Calculated properties

CaZnO2 (P3m1) / rigid-ion Morse (force field) / unit cell volume (12 atoms): 135.1 Å³
MgScZn2 intermetallic (Fm-3m) / rSCAN / unit cell volume: 278.5 Å³ / number of formula units Z: 4
cadmium tin arsenide (CdSnAs2) (R-3m) / DFT-LDA / conventional cell volume (hexagonal axes): 261.7 Å³ / number of atoms in the cell: 12 / volume per atom: 21.81 Å³
lead tin mercury telluride (Pb2Sn2HgTe5) (Cm) / PET-MAD-S 1.6 (machine-learned potential) / volume of the conventional unit cell (Z = 2): 681.2 Å³
RbSi3As3 (Pmn21) / r2SCAN+rVV10 / cell volume V: 365.0 Å³ / number of formula units Z: 2
ScPtSn (P-62m) / r²SCAN / unit cell volume (Z = 3): 175.8 Å³
sodium uranium selenide (Na2USe3) (C2/m) / r2SCAN+rVV10 / unit cell volume: 616.6 Å³ / number of atoms in the cell: 24 / volume per atom: 25.69 Å³
gold aluminum sulfide (AuAlS3) (Pmma) / HSE06+D3 / unit cell volume: 210.7 Å³ / number of formula units Z: 2
strontium tin selenide (SrSn4Se5) (Immm) / PET-OMAD-S (machine-learned potential) / volume of the conventional unit cell: 543.6 Å³ / number of atoms in the cell: 20
cesium lithium phosphide (CsLi2P) (R-3m) / r2SCAN+rVV10 / cell volume (hexagonal axes): 300.8 Å³ / number of atoms in the cell: 12
SnGe2Se3 (P21/m) / r2SCAN+rVV10 / unit cell volume (Z = 2): 303.8 Å³
lanthanum silver antimonide (LaAgSb2) (P4/nmm) / revPBE / unit-cell volume: 220.1 Å³ / number of formula units Z: 2
In (Pm-3m) / MS2 / volume of the conventional unit cell: 26.96 Å³ / number of atoms in the cell: 1
Al3SeS (P2/m) / r2SCAN+SOC / unit cell volume: 204.6 Å³ / number of formula units Z: 2
zirconium titanium tin selenide (ZrTiSn2Se2) (P4mm) / N12 / unit cell volume: 122.3 Å³ / number of formula units Z: 1
V8Cr intermetallic (I4/mmm) / GGA-PBEsol / cell volume: 228.9 Å³ / number of formula units Z: 2
BiSb3S6 (Cm) / DFT-LDA / conventional cell volume: 479.5 Å³ / number of formula units Z: 2
beta-BaCu2S2 / r²SCAN / cell volume V: 191.1 Å³ / number of formula units Z: 2 / volume per atom: 19.11 Å³
Os2TaIn intermetallic (Fm-3m) / r²SCAN / cell volume V (Z = 4): 258.7 Å³
calcium palladium chloride (CaPdCl4) (I4/mcm) / AM05 / volume of the conventional unit cell (24 atoms): 554.8 Å³
V3Fe5 (R32) / PET-OMat-S (machine-learned potential) / unit cell volume (hexagonal axes): 283.3 Å³ / number of formula units Z: 3 / volume per atom: 11.80 Å³
CdInAlSe3Te (P1) / MACE-MPA-0 (machine-learned potential) / cell volume: 211.5 Å³ / number of formula units Z: 1
Bi2Ge6O15 (P63/m) / r²SCAN / conventional cell volume (46 atoms): 704.7 Å³
Zn5S2Te3 (R3m) / Stillinger-Weber (force field) / conventional cell volume (hexagonal axes): 750.1 Å³ / number of atoms in the cell: 30